DFT-HSE06 run on In3AlAsSb3 [Amm2] finished: unit cell volume = 510.0 Å³, number of formula units Z = 2